DFT results

With r2SCAN+rVV10 and r2SCAN, we obtain for defect chalcopyrite magnesium gallium selenide an electron Frohlich coupling of 0.518, an electron polaron binding of 17 meV, an electron polaron mass of 0.23 m_e, a hole Frohlich coupling of 1.62 and a hole polaron binding of 54 meV.

Calculations on V2AuAl intermetallic (space group I4/mmm, tetragonal) with r2SCAN yield a magnetic moment of 0.00 μB per atom.

Calculations on BRbS3 (space group P21/c, monoclinic) (600 K) with r2SCAN yield a lattice thermal conductivity (a) of 0.36 W/(m K), a lattice thermal conductivity (b) of 0.34 W/(m K) and a lattice thermal conductivity (c) of 1.1 W/(m K).

With r2SCAN, we obtain for O7P2Ru (space group P-1, triclinic) an energy above hull of 0.0 meV/atom, a cohesive energy of 5.23 eV/atom and a density of 3.63 g/cm³.

Calculations on Ag2BaSe2SiTe2 (space group C2, monoclinic) with r2SCAN+rVV10 yield an electrons per atom (filled shells, Ag 4d) of 9.9, a band centre from the valence band top (filled shells, Ag 4d) of -4.66 eV, an electrons per atom (filled shells, Ba 5p) of 6.0, a band centre from the valence band top (filled shells, Ba 5p) of -14.20 eV, an electrons per atom (filled shells, Si 3p) of 2.4 and an electrons per atom (filled shells, Te 5s) of 1.8.

With r2SCAN+SOC, we obtain for CsRbAu2Se2 (space group Amm2) a valence spin splitting of 0.00 meV and a conduction spin splitting of 17 meV.

With perturbation theory (r2SCAN), we obtain for kesterite-type Ag2GeS4Zn an electronic permittivity, as AMSET was given it of 6.5.

Calculations on lead titanium tin oxide (Pb3Ti2SnO9) (space group Cm, monoclinic) with revTPSS yield a hole mass (harmonic mean over directions) of 0.617 m_e.

With r2SCAN+SOC, we obtain for aluminum at a substitutional site (Al_W) in tungsten (space group Im-3m, cubic) (substitution level 1/32) a density of states within about 0.4 eV of the Fermi level of 0.373 states/eV per atom.

With r2SCAN, we obtain for Mg2AuZn intermetallic (space group P21/m, monoclinic) a formation energy of -0.38 eV per atom.

Calculations on a sulfur monovacancy (V_S) in ordered ZnSe0.25S0.75 (space group P-43m, cubic) (at the allowed chemical potentials that minimize its formation energy) with r2SCAN with HSE06 band edges yield a formation energy with Fermi level in mid gap of 1.98 eV.

Calculations on tantalum niobium oxide (TaNbO5) (space group Cc, monoclinic) with r2SCAN yield a powder d of 7.92 pm/V, a largest d with pump and harmonic polarised alike of 15.9 pm/V and a Miller ratio of 0.116 pm/V.